DFT results

Compound	Symmetry	Functional	Result
Ta2Pb2CGe3	Pmm2	DFT (PBEsol)	lowest Γ-point phonon frequency excluding acoustic modes (imaginary reported as negative) -97.75 cm^-1
cubic AuSb<sub>2</sub>	#205	r2SCAN meta-GGA	stiffness matrix element C<sub>11</sub> 133 GPa; stiffness matrix element C<sub>12</sub> 55.7 GPa; stiffness matrix element C<sub>44</sub> 24.7 GPa